Simulation summary

orthorhombic Na2ZnSn2S6 (Fdd2) | r2SCAN+rVV10 | vibrational free energy F_vib at T = 50 K: 35 meV atom⁻¹ | vibrational free energy F_vib at T = 100 K: 30 meV atom⁻¹ | vibrational free energy F_vib at T = 200 K: 11 meV atom⁻¹ | vibrational free energy F_vib at T = 298 K: -19 meV atom⁻¹ | vibrational free energy F_vib at T = 600 K: -152 meV atom⁻¹ | vibrational free energy F_vib at T = 1000 K: -387 meV atom⁻¹
film of orthorhombic CaCl2(100) on tetragonal AuI(001) | r2SCAN+rVV10 | interface separation energy: 0.127 J/m^2 | shortest nearest-neighbour distance across the interface: 3.67 Å | interfacial dipole energy: 0.662 eV
monoclinic BaSr4N2Te2 (C2/m) | PBEsol+D3 (remark: doubtful: it relaxed to a cell whose proportions differ from the given one's by over 8%) | softest optical mode frequency at q = 0 (negative if unstable): 48.79 cm⁻¹
cubic CaPb3 (Pm-3m), p-type conduction | r2SCAN with spin–orbit coupling (remark: The undoped crystal's own electrons and holes change the coefficient by 10 μV/K or more up to 10²⁰ per cm³ at 300 K, up to 10²¹ at 600 K and up to 10²¹ at 900 K, and the second set's often at heavier doping and lower temperature too. Those values, of which some even have their sign reversed, hang on the overlap, and on giving electrons and holes the same relaxation time. r2SCAN can close a real gap. HSE06 gives these bands no gap) | 600 K Seebeck coefficient when doped to 1e+18 carriers per cubic centimeter: -27 uV/K | 600 K Seebeck coefficient when doped to 1e+19 carriers per cubic centimeter: -27 uV/K | 600 K Seebeck coefficient when doped to 1e+20 carriers per cubic centimeter: -24 uV/K | 600 K Seebeck coefficient when doped to 1e+21 carriers per cubic centimeter: 14 uV/K
Ta2Co (I4/mcm), (110) surface, ending in Ta over 2 Co | r2SCAN | work function Φ: 3.96 eV
rhombohedral ZnSnF6 (zinc hexafluorostannate) (R-3), point defect Sn_Zn, defect formation energy minimized over growth conditions | r2SCAN with HSE06 band edges (remark: further charges may be stable) | charge-state +2 formation energy (E_F at the VB maximum): -7.55 eV | charge-state +1 formation energy (E_F at the VB maximum): -3.31 eV | charge-state 0 formation energy (E_F at the VB maximum): 0.80 eV
monoclinic Rb2LiIrI2Br4 (C2/m) | r2SCAN (remark: doubtful) | CBM effective mass: 1.18 m_0
Pb3S2Se (C2/c), -0.8% biaxial strain in the (001) plane | PBEsol | softest optical mode frequency at q = 0 (negative if unstable): 42.06 cm⁻¹